We ran r²SCAN+rVV10 on K$_2$(HTeO$_3$)$_2$·H$_2$O [P2$_1$, monoclinic] (no spin) and found that its volume is 14.0 Å³ per atom.